Formula	Space group	Case	Theory	Remark	Result
La4Ga2Si3Ge3	C2	-	PBEsol	-	lowest optical phonon at the zone centre (negative if imaginary) 38.67 cm⁻¹
KCu2HfBr8	P-1	-	r2SCAN+U+rVV10	-	Curie Weiss temperature 138 K
MgFeO3	R-3	-	r2SCAN+U shifted to the HSE06 gap	-	refractive index at 589 nm (across c) 3.78; refractive index at 589 nm (along c) 3.10
cubic CoCr₂O₄(100) with a cubic KZnF₃(100) overlayer	-	-	r2SCAN+rVV10 with HSE06 band edges	-	valence offset (film less substrate) -2.70 eV; conduction offset (film less substrate) -0.178 eV
Al₂LaGe₂	I4/mmm, tetragonal	-	r2SCAN	-	electrons per atom (filled shells, La 5d) 2.2; band centre from the Fermi level (filled shells, La 5d) -2.90 eV; electrons per atom (filled shells, La 4f) 0.2; band centre from the Fermi level (filled shells, La 4f) -1.75 eV; electrons per atom (filled shells, Al 3p) 1.9; band centre from the Fermi level (filled shells, Al 3p) -5.43 eV
Zn₅CdTe₆	P3m1, trigonal	-	r2SCAN	-	lowest optical phonon at the zone centre (negative if imaginary) 23.58 cm⁻¹; mean electronic relative permittivity 7.771; long-wavelength refractive index (mean over directions) 2.788
NbTaLi₂O₆	R3, rhombohedral	missing niobium atom (v_Nb)	HSE06	further charges may be stable	transition level above valence band (+3/0) 1.58 eV; transition level below conduction band (+3/0) 3.57 eV; transition level above valence band (0/-5) 2.38 eV; transition level below conduction band (0/-5) 2.77 eV
MgPt3	Pm-3m	-	r2SCAN	-	phonon energy below which half of the resistivity at 77 K lies 12 meV
2H-WSe₂	P6₃/mmc, hexagonal	selenium–tungsten divacancy (v_Se–v_W)	HSE06	-	binding energy (positive if they attract) (v_Se(0) + v_W(0) → v_Se–v_W(0)) 2.21 eV
Ni₄FeTa₂	C2/m, monoclinic	-	r2SCAN, with independent particles	-	film's extinction coefficient k at 365 nm 3.37; film's refractive index n at 365 nm 3.23
SrAg₂Rb₃F₉	C2/m, monoclinic	-	r2SCAN	-	formation energy -2.56 eV/atom
HfPd2Ga2	Pmmn	-	r2SCAN	-	volume 16.2 Å³/atom
Pt₄Ca₃Si₄	Immm, orthorhombic	-	r2SCAN	-	bulk modulus 110 GPa
SnBi₂S₄	C2/m, monoclinic	119Sn Mössbauer spectrum	r2SCAN+rVV10	-	mean isomer shift against CaSnO3 or SnO2 3.88 mm/s
NbSb2	I4/mcm	-	r2SCAN	-	nearest neighbours (Sb–Sb) 2.88 Å; nearest neighbours (Nb–Sb) 2.95 Å
AlₓGa₁₋ₓSb (x = 0.1875)/In₀.₅Al₀.₅As₀.₃₁₂₅Sb₀.₆₈₇₅ interface, (001) orientation, at the in-plane lattice constant of InP₀.₆₂₅Sb₀.₃₇₅	-	-	HSE06 with spin–orbit coupling	-	electron barrier from the first layer into the second -0.030 eV; hole barrier from the first layer into the second 0.206 eV; calculated first layer's gap 0.773 eV; calculated second layer's gap 0.950 eV
Y₈As₄PS₃	R3̄m, rhombohedral	-	r2SCAN	-	states at the Fermi level per eV per atom of its element (Y 4d) 0.46; states at the Fermi level per eV per atom of its element (As 4s) 0.003; states at the Fermi level per eV per atom of its element (As 4p) 0.083; states at the Fermi level per eV per atom of its element (P 3p) 0.073; states at the Fermi level per eV per atom of its element (S 3p) 0.061
Fm-3m NbN(100) on P3121 Te(10-10)	-	-	r2SCAN+rVV10 with HSE06 band edges	this method failed a lab check: a barrier's change between two metals on one substrate	electron barrier 0.42 eV; hole barrier 0.00 eV
ZrSn2	Fddd	-	r2SCAN	-	electron phonon coupling lambda 0.29; three lowest branches share of lambda 22 %; superconducting temperature 0.00 K; superconducting temperature anisotropic 0.00 K; Sommerfeld coefficient with phonon enhancement 2.9 mJ/(K² mol of formula units); states of both spins at Fermi level 0.32 per eV per atom
GaInCa₆	I4/mmm, tetragonal	-	r2SCAN	-	mean Bader charge (Ca) 0.71 e; mean Bader charge (In) -2.20 e; mean Bader charge (Ga) -2.04 e
BaV8O21	P-1	F on O's site, site 2i at 0.32 0.69 0.74	r2SCAN with HSE06 band edges	further charges may be stable	transition level below conduction band (+1/0) 0.05 eV
ScIrTe	Pnma	-	r2SCAN+rVV10	-	magnetic moment 0.00 μB/atom
Ca3InP3	Pnma	Mg on In's site, in the growth that favours it most	r2SCAN with HSE06 band edges	-	formation energy with Fermi level in mid gap 0.02 eV
RbSiH₂	C2, monoclinic	-	PBEsol	-	lowest optical phonon at the zone centre (negative if imaginary) 56.56 cm⁻¹; mean electronic relative permittivity 3.561; long-wavelength refractive index (mean over directions) 1.887